Calculated properties

Bi7ScTi6O24 (space group P1) | DFT (r2SCAN) | average QTAIM charge of Bi: 2.00 e | average QTAIM charge of Sc: 2.13 e | average QTAIM charge of Ti: 2.30 e | average QTAIM charge of O: -1.25 e
Ir1 Mg1 Rh1 Sn1 (space group F-43m, no. 216) | DFT (r2SCAN) | average QTAIM charge of Mg: 1.63 e | average QTAIM charge of Rh: -0.88 e | average QTAIM charge of Ir: -1.50 e | average QTAIM charge of Sn: 0.75 e
Ba1 Cd1 F8 Sn2 (space group P2/m, no. 10) | r²SCAN+rVV10 | average QTAIM charge of Ba: 1.74 e | average QTAIM charge of Cd: 1.50 e | average QTAIM charge of Sn: 1.60 e | average QTAIM charge of F: -0.80 e
BaPuO3 (space group Pnma) | r²SCAN+U | average QTAIM charge of Ba: 1.57 e | average QTAIM charge of Pu: 2.40 e | average QTAIM charge of O: -1.32 e
Ca2Zn4Ga3Si (space group P-4m2) | DFT (r2SCAN) | average QTAIM charge of Ca: 1.39 e | average QTAIM charge of Zn: -0.23 e | average QTAIM charge of Ga: -0.44 e | average QTAIM charge of Si: -0.53 e
C₁₆H₁₂FIO₃S (space group P-1, no. 2) | r²SCAN+rVV10 | average QTAIM charge of C: 0.06 e | average QTAIM charge of H: 0.08 e | average QTAIM charge of O: -1.31 e | average QTAIM charge of S: 2.70 e | average QTAIM charge of I: 0.08 e | average QTAIM charge of F: -0.69 e
In5GaBr6 (space group C2/m) | r²SCAN+rVV10 | average QTAIM charge of In: 0.70 e | average QTAIM charge of Ga: 0.65 e | average QTAIM charge of Br: -0.69 e
Bi2 Li2 Na1 Pu1 (space group P-3m1, no. 164) | r²SCAN+rVV10 | average QTAIM charge of Na: 0.78 e | average QTAIM charge of Li: 0.86 e | average QTAIM charge of Pu: 1.38 e | average QTAIM charge of Bi: -1.94 e
Cd(SH)2 (space group P-1) | r²SCAN+rVV10 | average QTAIM charge of Cd: 0.92 e | average QTAIM charge of H: 0.02 e | average QTAIM charge of S: -0.48 e
Ce1 Cl1 H2 S2 (space group P2₁/m, no. 11) | DFT (r2SCAN) | average QTAIM charge of Ce: 2.01 e | average QTAIM charge of H: -0.03 e | average QTAIM charge of S: -0.60 e | average QTAIM charge of Cl: -0.74 e
Mo6 Ta1 V1 (space group P4/mmm, no. 123) | DFT (r2SCAN) | average QTAIM charge of Ta: 0.59 e | average QTAIM charge of V: 0.73 e | average QTAIM charge of Mo: -0.22 e
Ca2 Ga3 (space group Fdd2, no. 43) | DFT (r2SCAN) | average QTAIM charge of Ca: 1.33 e | average QTAIM charge of Ga: -0.89 e
GdAlO3 perovskite (space group Pnma) | DFT (r2SCAN) | average QTAIM charge of Gd: 2.16 e | average QTAIM charge of Al: 2.59 e | average QTAIM charge of O: -1.58 e
Ag1 Cl5 Na1 (space group C2/c, no. 15) | r²SCAN+rVV10 | average QTAIM charge of Na: 0.88 e | average QTAIM charge of Ag: 0.82 e | average QTAIM charge of Cl: -0.34 e
Mg1 Y3 (space group Immm, no. 71) | DFT (r2SCAN) | average QTAIM charge of Mg: -1.29 e
C1 Sc1 Si2 Y3 (space group Immm, no. 71) | DFT (r2SCAN) | average QTAIM charge of Y: 1.70 e | average QTAIM charge of Sc: 1.59 e | average QTAIM charge of Si: -2.24 e | average QTAIM charge of C: -2.22 e